Simulation summary

formula & space group & case & functional & remark & result \\
\hline
zircon-type ZrSiO4 & - & (La_{Zr}–H_{i}) defect complex & DFT-HSE06 & - & metastable ε(2+/1+) − Ev 0.18 eV; metastable Ec − ε(2+/1+) 6.27 eV; metastable ε(1+/0) − Ev 0.09 eV; metastable Ec − ε(1+/0) 6.36 eV; metastable ε(0/1-) − Ev 6.01 eV; metastable Ec − ε(0/1-) 0.45 eV \\
β-gallium sesquioxide & - & (Be_{Ga}–N_{O}) defect complex & DFT-HSE06 & Be_Ga–N_O(+4) has rearranged away from the named sites; Be_Ga–N_O(+4) may not be converged; the host may rearrange around Be_Ga–N_O(+4) & metastable ε(5+/4+) − Ev 0.34 eV; metastable Ec − ε(5+/4+) 3.84 eV \\
α-quartz SiO2 & P3221 & S on O's site next to interstitial F & DFT-HSE06 & S_O–F_i(+3) can rearrange into a lower defect; S_O–F_i(+3) may not be converged; the host may rearrange around S_O–F_i(+3) & metastable ε(3+/2+) − Ev 0.15 eV; metastable Ec − ε(3+/2+) 7.63 eV \\
monoclinic HfO2 & P21/c & Ca on Hf's site next to Si on Hf's site & DFT-r2SCAN & the host may rearrange around Ca_Hf–Si_Hf(0) & metastable ε(0/1-) − Ev 0.79 eV \\
baddeleyite (zirconium(IV) oxide) & - & (Ca_{Zr}–F_{O}) defect complex & DFT-HSE06 & the host may rearrange around Ca_Zr–F_O(+1) & metastable ε(1+/0) − Ev 1.54 eV; metastable Ec − ε(1+/0) 3.67 eV \\
wurtzite GaN & P63mc & C on N's site next to a vacancy of Ga & DFT-HSE06 & C_N–v_Ga(+4) can rearrange into a lower defect; C_N–v_Ga can rearrange into a lower defect & metastable ε(4+/3+) − Ev 0.63 eV; metastable Ec − ε(4+/3+) 2.57 eV \\